DFT results

* orthorhombic InS (Pnnm): r2SCAN+rVV10 cell volume V 189.7 Å³, number of atoms in the cell 8, volume per atom 23.71 Å³
* Pt2CoNiCu2Al4 (#8): GGA-PBEsol cell volume V (20 atoms) 284.2 Å³
* Sr4Te2Br3Cl (#8): r2SCAN+D3(BJ) cell volume V 684.3 Å³, number of formula units Z 2
* SbGa3P4 (#160): GFN1-xTB (tight binding) cell volume V (hexagonal axes, Z = 3) 566.3 Å³
* YRu3P4 (#11): r2SCAN+rVV10 cell volume V (80 atoms) 1214 Å³
* BaLaPt2 (#11): r²SCAN cell volume V 220.2 Å³, number of atoms in the cell 8, volume per atom 27.52 Å³
* Mo3Al8 (#12): r²SCAN cell volume V 328.0 Å³, number of atoms in the cell 22, volume per atom 14.91 Å³
* BiSbTe3 (P2/m): PBE+D3(BJ) cell volume V (Z = 2) 325.3 Å³, volume per atom 32.53 Å³
* Li2CuO2 (Immm): r2SCAN+U cell volume V (10 atoms) 97.10 Å³
* K4AlCr2F12 (P42/mmc): r2SCAN+U cell volume V (Z = 2) 529.3 Å³
* SrFe2As2 (#139): r²SCAN cell volume V (Z = 2) 199.9 Å³
* ScMo2Al4 (I4/mmm): MACE-MPA-0 (machine-learned potential) cell volume V 235.5 Å³, number of atoms in the cell 14, volume per atom 16.82 Å³
* GeSb4Se4 (#164): r2SCAN+D4 cell volume V (9 atoms) 247.8 Å³
* CsCo24Ge26 (#191): r²SCAN cell volume V 759.9 Å³, number of atoms in the cell 51
* CdGaSbSe (R3m): r2SCAN+rVV10 cell volume V (hexagonal axes, Z = 3) 341.0 Å³, volume per atom 28.42 Å³
* LiAlS2 (#115): r2SCANh cell volume V 77.80 Å³, number of atoms in the cell 4
* In2Ga2As3Sb (#42): SCAN+rVV10 cell volume V 853.5 Å³, number of atoms in the cell 32
* Hg6S5Te (R3): GGA-PBEsol cell volume V (hexagonal axes, 36 atoms) 967.5 Å³, volume per atom 26.88 Å³
* NiRh4Si2 (R-3m): r²SCAN cell volume V (hexagonal axes, 21 atoms) 280.1 Å³, volume per atom 13.34 Å³
* NaBaH3 (#62): r²SCAN cell volume V (Z = 4) 324.2 Å³, volume per atom 16.21 Å³
* AgAlSe2 (#31): r²SCAN cell volume V 199.2 Å³, number of atoms in the cell 8, volume per atom 24.90 Å³
* LaPd3P2 (C2/m): r²SCAN cell volume V 623.5 Å³, number of formula units Z 6
* In2AlSb2As (Imm2): PET-MAD-S 1.6 (machine-learned potential) cell volume V (12 atoms) 366.7 Å³
* K2CrSi3O9 (#1): PBE+U cell volume V 436.5 Å³, number of formula units Z 2
* CuAu2AsTe4 (#121): r²SCAN cell volume V 468.9 Å³, number of atoms in the cell 16
* LiCdBi (#62): r2SCAN+rVV10 cell volume V (Z = 4) 302.2 Å³
* Ga4AsN3 (#215): GFN1-xTB (tight binding) cell volume V 121.7 Å³, number of atoms in the cell 8, volume per atom 15.21 Å³
* Mn3AlB4 (#47): r²SCAN cell volume V (8 atoms) 71.36 Å³, volume per atom 8.920 Å³
* Rb2VTe3O12 (R-3m): PBE+U cell volume V (hexagonal axes) 799.7 Å³, number of atoms in the cell 54, volume per atom 14.81 Å³
* SrAuGe (#44): GGA-PBE cell volume V (Z = 4) 287.6 Å³
* Pb3SnS2Se2 (#166): MACE-MPA-0 (machine-learned potential) cell volume V (hexagonal axes, Z = 3) 674.8 Å³, volume per atom 28.12 Å³
* CsMg2Cd2P3 (P4mm): r²SCAN cell volume V (Z = 1) 205.7 Å³, volume per atom 25.72 Å³